Calculated properties

Crystal  Symmetry  Case  Method  Remark  Result
HfScY  I4mm, #107  -  SevenNet-l3i5 (machine-learned potential)  -  bulk modulus 68 GPa
Cd2Ir3Zr2  R-3m, #166  -  DFT (PBEsol)  -  lowest q = 0 optical phonon frequency ν_opt (minus sign if imaginary) 70.52 cm^-1
Na2S6Sn2Zn  Fdd2, #43  -  HSE06 hybrid DFT  -  ΔHf -0.81 eV per atom
GdNaSe2  R-3m, #166  -  mTASK  -  computed band gap 2.84 eV
CIn2N2O2  P63/mmc, #194  -  HSE06 hybrid DFT  doubtful  direction-averaged hole mass mh (harmonic mean) 1.345 m_e
O8P2PaRa  C2/c, #15  -  r2SCAN meta-GGA  -  convex hull distance ΔE_hull 0.0 meV atom⁻¹; crystal binding energy relative to isolated atoms 6.21 eV per atom; density 6.50 g/cm3; formation energy with SOC -3.096 eV per atom
C13H11Br2NO3S2  P-1, #2  -  r²SCAN+rVV10 shifted to the HSE06 gap  -  computed onset–gap separation (E_onset − E_gap) 0.03 eV; threshold energy for direct absorption of 10 per micrometer 2.54 eV; 589 nm absorption coefficient due to k-conserving transitions 0.00 per μm; limiting efficiency of a 0.5-micrometre-thick solar cell based on the direct absorption spectrum 11.7 %
Ga7Te10  R32, #155  In atom occupying a Ga lattice site (In_Ga) (site 1 of 3), substituted fraction x = 1/14  DFT (PBEsol)  -  substitution energy E_sub 0.10 eV
As4GeZn2  Pnma, #62  for T = 300 K  r2SCAN meta-GGA  -  cutoff frequency for 50% of the phonon heat transport 37 cm^-1; cutoff frequency for 90% of the phonon heat transport 80 cm^-1
C15 LaPt2  -  -  r2SCAN meta-GGA  -  main component Vzz of the EFG tensor at La 0.00 ×10²¹ V/m²
Au on β-Ga2O3(010)  -  -  r2SCAN meta-GGA  -  γ_int 1.98 J m⁻²
Br8Sn3V  R-3m, #166  -  r²SCAN+U+rVV10  -  effective mass of electrons 0.67 m_e
C19H12N2O2S  P-1, #2  -  r²SCAN+rVV10  -  average volume per atom 9.9 Å3/atom
Bi5In5Sn2  C2/m, #12  -  r²SCAN+rVV10  metallic, and in good metals electrons carry most of the heat  B/G 7.30; longitudinal elastic wave velocity (vl) 2.48 km/s; S-wave velocity VS 0.84 km/s; mean acoustic wave velocity 0.96 km/s; TD 93 K; minimum lattice thermal conductivity 0.25 W/(m K)
C12H14N4O8P2  P-1, #2  -  r²SCAN+rVV10  -  distance between the nearest hydrogen and oxygen atoms 1.01 Å; distance between the nearest hydrogen and nitrogen atoms 1.04 Å; distance between the nearest carbon and hydrogen atoms 1.08 Å; distance between the nearest carbon and nitrogen atoms 1.15 Å; nearest-neighbour C–C distance 1.38 Å; distance between the nearest phosphorus and oxygen atoms 1.49 Å
Br2H3I  Cmc21, #36  -  r²SCAN+rVV10 shifted to the HSE06 gap  -  threshold energy for direct absorption of 1 per micrometer 4.77 eV; computed onset–gap separation (E_onset − E_gap) 0.15 eV; threshold energy for direct absorption of 10 per micrometer 4.92 eV; 589 nm absorption coefficient due to k-conserving transitions 0.00 per μm; limiting efficiency of a 0.5-micrometre-thick solar cell based on the direct absorption spectrum 0.0 %
InIrLa  C2/m, #12  -  r2SCAN meta-GGA  -  average volume of lanthanum atoms by Bader partitioning 22.6 Å³; average volume of iridium atoms by Bader partitioning 25.5 Å³; average volume of indium atoms by Bader partitioning 24.8 Å³
C16H12CdCl2N4O2  C2/c, #15  -  r²SCAN+rVV10  -  elastic stiffness constant C44 3.3 GPa; elastic stiffness constant C55 5.3 GPa; elastic stiffness constant C66 8.3 GPa; elastic stiffness constant C15 5.1 GPa; elastic stiffness constant C25 1.0 GPa; elastic stiffness constant C35 3.0 GPa
AuCdSb  F-43m  electrons  HSE06 + spin-orbit coupling  -  thermopower at 300 K for a doping level of 1e+18 cm⁻³ 4 μV/K; thermopower at 300 K for a doping level of 1e+19 cm⁻³ 4 μV/K; thermopower at 300 K for a doping level of 1e+20 cm⁻³ 4 μV/K; thermopower at 300 K for a doping level of 1e+21 cm⁻³ 2 μV/K
(110)-oriented S3Si2Te surface  C2, #5  -  r2SCAN meta-GGA  -  γ_surf 0.59 J m⁻²
Ti2Al2CN  Imm2  -  r²SCAN+SOC  -  average volume per atom 12.2 Å3/atom
BaGe2Ru3  P6/mmm, #191  -  r2SCAN meta-GGA  -  density 8.74 g/cm3; energy above the lowest-energy combination of other phases 269 meV atom⁻¹; crystal binding energy relative to isolated atoms 4.96 eV per atom; DOS(EF) 0.50 per eV per atom
Ir3Ru  P63/mmc, #194  Pd atom occupying an Ir lattice site (Pd_Ir), substituted fraction x = 1/18  TM  doubtful: it includes the strain energy of another functional's geometry  substitution energy E_sub 0.51 eV
Ir4Ti5W  P4/mmm, #123  -  r2SCAN meta-GGA  -  ε″ (interband, 3 eV) 21; ε″ (interband, 5 eV) 16
CsCl-type CoSi  Pm-3m  In substituting for Co, 1 in 16  DFT (PBEsol)  -  N(E) within ~0.4 eV of EF 0.741 states/eV per atom; spin polarisation in the vicinity of the Fermi level -20.94 %; M_tot per cell 4.438 μ_B; largest atomic spin magnetic moment 0.484 μ_B
Ga4IrPt3Sr2  P-4m2, #115  -  r2SCAN meta-GGA  -  CIELAB lightness 83; a* -4; yellowness (b*) 6; CIE 1976 a,b chroma 7
CCr2Ga  P63/mmc, #194  -  HSE06 hybrid DFT  in its own antiferromagnetic order  magnetization M 0.00 μ_B/atom
tetragonal TiAl(101) contact to SnSe(100) (Pnma)  -  -  r²SCAN+rVV10 with HSE06 band edges  this method failed a lab check: a barrier's change between two metals on one substrate  Schottky barrier to the conduction band 0.50 eV; Schottky barrier to the valence band 0.48 eV
AgBiP2S6  P-1, #2  N atom occupying a S lattice site (N_S), Wyckoff site 2i, x = 0.32, y = 0.3, z = 0.03  DD-RSH-CAM  further charges may be stable  transition level (+/-) above Ev 0.14 eV; transition level (+/-) below Ec 2.04 eV
MgMnO5P  Cc, #9  for T = 300 K  r²SCAN+U  -  frequency at which the normalised accumulated lattice thermal conductivity for 100 nm crystallites reaches 50% 95 cm^-1; frequency at which the normalised accumulated lattice thermal conductivity for 100 nm crystallites reaches 90% 288 cm^-1
CdCsO9P3  Pnma, #62  antisite Cs on the Cd sublattice (Cs_Cd), Δμ at the growth limit of lowest defect ΔHf  r²SCAN with HSE06 band edges  further charges may be stable  midgap formation energy 1.38 eV
Ge in place of Ga at the interface of NiAl(001) on GaAs(001)  -  1.56×10¹⁴ per cm²  r2SCAN meta-GGA  the reference site may not be converged; an idealized interface; this method failed its lab check on Si and Ge  segregation energy E_seg from the GaAs interior -0.66 eV